- CoMnNiPt (space group Imma): SevenNet-0 (machine-learned potential) cell volume (Z = 4) 199.8 Å³
- AlCo (space group P2$_{1}$3): PET-OMAD-S (machine-learned potential) cell volume 93.70 Å³, number of atoms in the cell 8
- HfPtTe$_{4}$ (space group P2/m): rev-vdW-DF2 cell volume 170.0 Å³, number of atoms in the cell 6, volume per atom 28.33 Å³
- L12 Al$_{3}$Zr (space group Pm$\bar{3}$m): vdW-DF-cx cell volume (Z = 1) 68.13 Å³
- GeIrTi (space group F$\bar{4}$3m): r²SCAN cell volume (Z = 4) 208.0 Å³, volume per atom 17.33 Å³
- O$_{2}$Sn (space group C222$_{1}$): PBE cell volume (Z = 8) 565.1 Å³
- MgPtSr$_{2}$ (space group Cmcm): r²SCAN cell volume 502.4 Å³, number of formula units Z 4
- Ca$_{2}$Ge$_{2}$In (space group P4/mbm): r²SCAN cell volume (10 atoms) 239.6 Å³, volume per atom 23.96 Å³
- Ba$_{2}$F$_{20}$RuZr$_{3}$ (space group P1): r²SCAN cell volume 397.3 Å³, number of atoms in the cell 26, volume per atom 15.28 Å³
- Ta5Nb2W5 (space group C2/m): r²SCAN cell volume 407.0 Å³, number of atoms in the cell 24
- Mn$_{2}$Ta$_{3}$W (space group P4/mmm): MACE-MPA-0 (machine-learned potential) cell volume (6 atoms) 92.33 Å³
- CsLu4Ga3Hf2O15 (space group P3): r²SCANh cell volume (Z = 1) 379.2 Å³
- CdO (space group R3m): PBEsol cell volume (hexagonal axes) 293.7 Å³, number of formula units Z 9
- Mo$_{3}$N$_{6}$Nb$_{2}$Zr (space group P3m1): PBE cell volume 128.3 Å³, number of formula units Z 1
- C$_{2}$SiTi (space group R3m): LDA cell volume (hexagonal axes) 137.5 Å³, number of atoms in the cell 12, volume per atom 11.46 Å³
- F$_{4}$MgSr (space group Pmn2$_{1}$): PBE cell volume 156.5 Å³, number of atoms in the cell 12
- chalcopyrite CuInS2 (space group I-42d): BEEF-vdW cell volume (Z = 4) 357.4 Å³, volume per atom 22.34 Å³
- AlGa$_{2}$Ge (space group P4/mmm): WC cell volume 71.66 Å³, number of formula units Z 1
- KSTl (space group P2$_{1}$/m): HSE06 cell volume 194.8 Å³, number of atoms in the cell 6, volume per atom 32.47 Å³
- NbO$_{5}$W (space group Pmmm): PBEsol (remark: doubtful) cell volume 187.9 Å³, number of atoms in the cell 14
- ordered InP$_{0.25}$As$_{0.75}$ (space group Amm2): PBE cell volume 461.2 Å³, number of atoms in the cell 16
- CaNiCl3 (space group Pm-3m): PBE cell volume (5 atoms) 104.1 Å³, volume per atom 20.81 Å³
- ordered W$_{0.4}$Mo$_{0.6}$ (space group Fmmm): PBEsol cell volume 309.6 Å³, number of atoms in the cell 20, volume per atom 15.48 Å³
- HfS$_{6}$Se$_{2}$Sn$_{3}$ (space group C2): SevenNet-l3i5 (machine-learned potential) cell volume (Z = 2) 602.8 Å³
- tetragonal TlInTe2 (space group I4/mcm): PBEsol cell volume 503.7 Å³, number of formula units Z 4
- Ni3RhCu2Al2 (space group Fmm2): PBEsol cell volume 377.9 Å³, number of formula units Z 4, volume per atom 11.81 Å³
- Ru$_{2}$TaTi (space group Fm$\bar{3}$m): PBEsol cell volume (16 atoms) 237.1 Å³, volume per atom 14.82 Å³
- GeNiRu$_{3}$Si$_{2}$Zr$_{2}$ (space group Amm2): PET-OMat-S (machine-learned potential) cell volume 275.5 Å³, number of atoms in the cell 18
- LaAu2InO4 (space group P-3m1): rev-vdW-DF2 cell volume 138.9 Å³, number of atoms in the cell 8
- LaMgZn (space group P$\bar{6}$2m): BEEF-vdW cell volume 232.1 Å³, number of atoms in the cell 9
- GeN$_{4}$SiZn$_{2}$ (space group P2$_{1}$): PBE cell volume 187.6 Å³, number of formula units Z 2, volume per atom 11.73 Å³
- PbTaF7 (space group P21): r²SCAN cell volume (18 atoms) 322.9 Å³